Crystal	Space group	Case	Method	Average outward displacement of the defect's nearest neighbors [Å]	Displacement d_max of the most displaced host atom [Å]
Ba2ZnAsSb	P21/m	neutral Ba vacancy (3-fold site), 30-atom cell	r2SCAN	-0.022	0.162